Crystal  Space group  Theory  Share of the lattice thermal conductivity that is tunnelling between modes at 300 K by the Boltzmann equation in r2SCAN+U [%]  Mean width of the phonons, as a share of their frequency, at 300 K by the Boltzmann equation in r2SCAN+U [%]
Cr₂O₃  R3̄c  Boltzmann equation in r2SCAN+U  0.34  0.45